First-principles data

Within PBEsol+DMFT, TaMoCo4 (#164) is found to have a Sommerfeld parameter γ of 40.578 mJ/(mol K²).

Within PET-OMAD-S (machine-learned potential), alpha-B (R-3m) is found to have an entropy at 298.15 K of 5.242 J/(mol K). In experiments on B (phase not stated), the standard entropy is 5.86 J/(mol K) (298 K, crystalline).